Calculated properties

Within DFT-r2SCAN, monoclinic SnSrCs2I6 in P2_1/c is found to have a volume per atom of 46.8 A^3/atom.
The Y_Ca–H_i center in fluorite calcium fluoride was studied in DFT-HSE06 (remark: the host may rearrange around Y_Ca–H_i(-2)), where its net magnetic moment of the defect with charge -2 equals 0 Bohr magnetons.